Simulation summary

1. Ag2La2Ni15 [R-3m]: r2SCAN meta-GGA energy above the ground-state hull 84 meV atom⁻¹, cohesive energy 4.45 eV atom⁻¹, DOS at E_F 1.08 per eV per atom, bare Sommerfeld coefficient 48.3 mJ/(mol K²), calculated density 8.98 g/cm^3
2. Co4TaZn [F-43m]: r2SCAN meta-GGA energy above the ground-state hull 105 meV atom⁻¹, cohesive energy 4.76 eV atom⁻¹, DOS at E_F 1.04 per eV per atom, bare Sommerfeld coefficient 14.70 mJ/(mol K²), calculated density 10.89 g/cm^3, energy of formation including the spin-orbit interaction -0.040 eV atom⁻¹
3. Y3ZnS2 [Immm]: r2SCAN meta-GGA energy above the ground-state hull 30 meV atom⁻¹, cohesive energy 4.91 eV atom⁻¹, DOS at E_F 0.43 per eV per atom, bare Sommerfeld coefficient 6.06 mJ/(mol K²), calculated density 4.90 g/cm^3
4. Ni3Rh2 [Immm], (0 0 1)-oriented surface, 12.8 Å film: PBEsol+DMFT Sommerfeld coefficient 41.715 mJ/(mol K²)
5. Fe5Si [Cmmm]: r2SCAN meta-GGA energy above the ground-state hull 30 meV atom⁻¹, cohesive energy 4.79 eV atom⁻¹, DOS at E_F 0.56 per eV per atom, bare Sommerfeld coefficient 7.86 mJ/(mol K²), calculated density 7.36 g/cm^3
6. Os3RuSe8 [R-3]: PET-OMAD-S (machine-learned potential) mean linear thermal expansivity at room temperature 7.803 ppm/°C, macroscopic Grüneisen parameter at room temperature 1.655, heat capacity at constant pressure (300 K) 280.3 J/(mol K), entropy (298.15 K) 345.8 J/(mol K)
7. Ir3Ti2V [Pmmm]: r2SCAN meta-GGA energy above the ground-state hull 70 meV atom⁻¹, cohesive energy 6.69 eV atom⁻¹, DOS at E_F 0.82 per eV per atom, bare Sommerfeld coefficient 11.58 mJ/(mol K²), calculated density 13.79 g/cm^3, energy of formation including the spin-orbit interaction -0.783 eV atom⁻¹
8. Pd2ScZr [P4/mmm]: r2SCAN meta-GGA energy above the ground-state hull 57 meV atom⁻¹, cohesive energy 5.22 eV atom⁻¹, DOS at E_F 0.82 per eV per atom, bare Sommerfeld coefficient 7.72 mJ/(mol K²), calculated density 7.97 g/cm^3
9. AgNiPd6 [P4/mmm]: r2SCAN meta-GGA cohesive energy 4.01 eV atom⁻¹, DOS at E_F 1.03 per eV per atom, bare Sommerfeld coefficient 19.44 mJ/(mol K²), calculated density 11.33 g/cm^3
10. LaNiRhSi2 [I-4m2]: r2SCAN meta-GGA energy above the ground-state hull 66 meV atom⁻¹, cohesive energy 5.58 eV atom⁻¹, DOS at E_F 0.55 per eV per atom, bare Sommerfeld coefficient 6.55 mJ/(mol K²), calculated density 6.96 g/cm^3
11. Ba2ZnIn4Al3 [P-4m2]: r2SCAN meta-GGA energy above the ground-state hull 24 meV atom⁻¹, cohesive energy 2.98 eV atom⁻¹, DOS at E_F 0.31 per eV per atom, bare Sommerfeld coefficient 7.3 mJ/(mol K²), calculated density 5.55 g/cm^3
12. AgGaIn2Sn [P4/nmm]: r2SCAN meta-GGA energy above the ground-state hull 137 meV atom⁻¹, cohesive energy 2.66 eV atom⁻¹, DOS at E_F 0.40 per eV per atom, bare Sommerfeld coefficient 4.70 mJ/(mol K²), calculated density 7.53 g/cm^3, energy of formation including the spin-orbit interaction 0.099 eV atom⁻¹
13. Al4HfNi2Sc [Amm2]: r2SCAN meta-GGA energy above the ground-state hull 1 meV atom⁻¹, cohesive energy 4.92 eV atom⁻¹, DOS at E_F 0.24 per eV per atom, bare Sommerfeld coefficient 4.48 mJ/(mol K²), calculated density 6.01 g/cm^3, energy of formation including the spin-orbit interaction -0.666 eV atom⁻¹
14. CoMnSnTi [F-43m]: r2SCAN meta-GGA constant-volume heat capacity at 50 K 29.6 J/(mol K), constant-volume heat capacity at 100 K 65.2 J/(mol K), constant-volume heat capacity at 200 K 88.4 J/(mol K), constant-volume heat capacity at 298 K 94.4 J/(mol K), constant-volume heat capacity at 600 K 98.4 J/(mol K), constant-volume heat capacity at 1000 K 99.2 J/(mol K)
15. Al7CuSr2 [P-4m2]: r2SCAN meta-GGA energy above the ground-state hull 43 meV atom⁻¹, cohesive energy 3.51 eV atom⁻¹, DOS at E_F 0.26 per eV per atom, bare Sommerfeld coefficient 6.2 mJ/(mol K²), calculated density 3.33 g/cm^3
16. MnPtAsO6 [P-31c]: r2SCAN, harmonic high-to-low edge ratio of the lowest-lying vibrational band gap at the r2SCAN level (1 if no gap opens) 1.03, zero-point vibrational energy (ZPVE) from the r2SCAN meta-GGA 77.1 meV atom⁻¹, r2SCAN vibrational entropy at 298 K 139.5 J/(mol K)
17. IrNbNi2 [P4/mmm]: r2SCAN meta-GGA energy above the ground-state hull 39 meV atom⁻¹, cohesive energy 6.11 eV atom⁻¹, DOS at E_F 0.33 per eV per atom, bare Sommerfeld coefficient 3.16 mJ/(mol K²), calculated density 12.77 g/cm^3, energy of formation including the spin-orbit interaction -0.395 eV atom⁻¹
18. MgNiO2 [I41/amd]: r2SCAN+U constant-volume heat capacity at 50 K 4.0 J/(mol K), constant-volume heat capacity at 100 K 22.0 J/(mol K), constant-volume heat capacity at 200 K 58.4 J/(mol K), constant-volume heat capacity at 298 K 76.8 J/(mol K), constant-volume heat capacity at 600 K 93.2 J/(mol K), constant-volume heat capacity at 1000 K 97.2 J/(mol K)
19. Sr3GeO [Pnma]: r2SCAN+rVV10 50 K vibrational entropy 26.0 J/(mol K), 100 K vibrational entropy 72.0 J/(mol K), 200 K vibrational entropy 141.0 J/(mol K), 298 K vibrational entropy 186.5 J/(mol K), 600 K vibrational entropy 271.0 J/(mol K), 1000 K vibrational entropy 334.0 J/(mol K)
20. distorted infinite-layer CaFeO2: r2SCAN+U 50 K vibrational entropy 4.0 J/(mol K), 100 K vibrational entropy 18.8 J/(mol K), 200 K vibrational entropy 55.2 J/(mol K), 298 K vibrational entropy 85.6 J/(mol K), 600 K vibrational entropy 148.8 J/(mol K), 1000 K vibrational entropy 198.0 J/(mol K)
21. O8Sn3Zr [Pmmm]: DFT (PBEsol) frequency of the lowest Γ-point optical mode (negative values denote imaginary frequencies) 70.38 1/cm, mean linear thermal expansivity at room temperature 2.711 ppm/°C, macroscopic Grüneisen parameter at room temperature 0.610, heat capacity at constant pressure (300 K) 228.1 J/(mol K), entropy (298.15 K) 226.1 J/(mol K)
22. C8H5KO4 [Pca21]: r2SCAN+rVV10 constant-volume heat capacity at 50 K 47 J/(mol K), constant-volume heat capacity at 100 K 92 J/(mol K), constant-volume heat capacity at 200 K 146 J/(mol K), constant-volume heat capacity at 298 K 191 J/(mol K), constant-volume heat capacity at 600 K 299 J/(mol K), constant-volume heat capacity at 1000 K 367 J/(mol K)
23. Hf2S3Se3V [P3m1], on the lattice of Hf2SnS3Se3: PBEsol+DMFT Sommerfeld coefficient 85.914 mJ/(mol K²)
24. CSc2Sn2Y2 [I4/mmm]: r2SCAN meta-GGA energy above the ground-state hull 0.0 meV atom⁻¹, cohesive energy 5.31 eV atom⁻¹, DOS at E_F 0.04 per eV per atom, bare Sommerfeld coefficient 0.70 mJ/(mol K²), calculated density 5.32 g/cm^3, energy of formation including the spin-orbit interaction -0.967 eV atom⁻¹